First-principles data

| compound | space group | method | remark | result |
|---|---|---|---|---|
| TlTaBr6 | F-43m | r2SCAN+rVV10 | - | magnetic moment 0.00 μB/formula unit |
| cobalt ludwigite (Co3O5B) | - | r2SCAN+rVV10 | - | total magnetic moment per formula unit 3.00 μB |
| hexagonal CrLiRbO4 | P63, #173 | r2SCAN+rVV10 | - | net moment 0.00 μB/formula unit |
| orthorhombic FeCeB4 | Cmmm, #65 | r2SCAN meta-GGA | - | net magnetic moment 0.00 μB per formula unit |
| LiNi15Si6Te6 | P-31m | r2SCAN meta-GGA | - | magnetic moment per formula unit 0.00 μB |
| rhombohedral ScAuO2 | R-3m, #166 | DFT (PBEsol) | - | magnetic moment per formula unit 0.00 μB |
| monoclinic MnCdTe2 | Pm, #6 | PBE+U | - | magnetic moment 0.00 μB per formula unit |
| orthorhombic TaO5As | Pnma, #62 | r2SCAN meta-GGA | - | net moment per formula unit 0.00 μB |
| rhombohedral Ta4C3O2 | R-3m, #166 | r2SCAN+rVV10 | - | net magnetic moment 0.00 μB/formula unit |
| CrNbO4 | Cmmm | DFT (PBE) | other calculations of this phase find no net moment | magnetic moment 3.0 μB/formula unit |
| hexagonal GaZnFe4N2 | P-6m2, #187 | DFT (PBEsol) | doubtful: it relaxed to a cell whose proportions differ from the given one's by over 8%; another spin order may be lower | total magnetic moment 2.57 μB/formula unit |
| Co3HgC | Pm-3m | DFT (PBE) | another spin order may be lower | net magnetic moment 1.17 μB per formula unit |
| tetragonal ZrBaKSbO6 | P4/mmm, #123 | r2SCAN meta-GGA | - | total spin moment 0.00 μB per formula unit |
| YAsS | Pnma | r2SCANh | - | magnetic moment 0.00 μB per formula unit |
| triclinic V2RhCrCa4O12 | P-1, #2 | r2SCAN+U | - | magnetic moment 0.00 μB/formula unit |
| orthorhombic AlTc2LuC | Cmcm, #63 | r2SCAN meta-GGA | - | total spin moment 0.00 μB per formula unit |